Simulation summary

orthorhombic LaGaO3 (Pnma), holes by r2SCAN+SOC → Seebeck coefficient α for a doping density of 1e+18/cm³ at 900 K 876 μV/K, Seebeck coefficient α for a doping density of 1e+19/cm³ at 900 K 677 μV/K, Seebeck coefficient α for a doping density of 1e+20/cm³ at 900 K 479 μV/K, Seebeck coefficient α for a doping density of 1e+21/cm³ at 900 K 281 μV/K
CdMgSe<sub>2</sub> (R3m), n-type carriers by r2SCAN+SOC → Seebeck coefficient α for a doping density of 1e+18/cm³ at 900 K -406 μV/K, Seebeck coefficient α for a doping density of 1e+19/cm³ at 900 K -217 μV/K, Seebeck coefficient α for a doping density of 1e+20/cm³ at 900 K -77 μV/K
AgSe<sub>2</sub>Y (P2<sub>1</sub>2<sub>1</sub>2<sub>1</sub>), n-type carriers by r2SCAN+SOC → Seebeck coefficient α for a doping density of 1e+18/cm³ at 900 K -705 μV/K, Seebeck coefficient α for a doping density of 1e+19/cm³ at 900 K -507 μV/K, Seebeck coefficient α for a doping density of 1e+20/cm³ at 900 K -311 μV/K, Seebeck coefficient α for a doping density of 1e+21/cm³ at 900 K -134 μV/K
AsNbO<sub>5</sub> (P4/n), hole carriers by HSE06+SOC → Seebeck coefficient α for a doping density of 1e+18/cm³ at 900 K 860 μV/K, Seebeck coefficient α for a doping density of 1e+19/cm³ at 900 K 661 μV/K, Seebeck coefficient α for a doping density of 1e+20/cm³ at 900 K 463 μV/K, Seebeck coefficient α for a doping density of 1e+21/cm³ at 900 K 265 μV/K
BiCa<sub>2</sub>O<sub>6</sub>Sb (R3), hole carriers by HSE06+SOC → Seebeck coefficient α for a doping density of 1e+18/cm³ at 900 K 783 μV/K, Seebeck coefficient α for a doping density of 1e+19/cm³ at 900 K 585 μV/K, Seebeck coefficient α for a doping density of 1e+20/cm³ at 900 K 386 μV/K, Seebeck coefficient α for a doping density of 1e+21/cm³ at 900 K 186 μV/K
Mo<sub>2</sub>SSe<sub>3</sub> (P3m1), n-type carriers by HSE06+SOC → Seebeck coefficient α for a doping density of 1e+18/cm³ at 900 K -683 μV/K, Seebeck coefficient α for a doping density of 1e+19/cm³ at 900 K -496 μV/K, Seebeck coefficient α for a doping density of 1e+20/cm³ at 900 K -303 μV/K, Seebeck coefficient α for a doping density of 1e+21/cm³ at 900 K -139 μV/K
AsRuTa (F-43m), n-type carriers by HSE06+SOC → Seebeck coefficient α for a doping density of 1e+18/cm³ at 900 K -640 μV/K, Seebeck coefficient α for a doping density of 1e+19/cm³ at 900 K -445 μV/K, Seebeck coefficient α for a doping density of 1e+20/cm³ at 900 K -258 μV/K, Seebeck coefficient α for a doping density of 1e+21/cm³ at 900 K -128 μV/K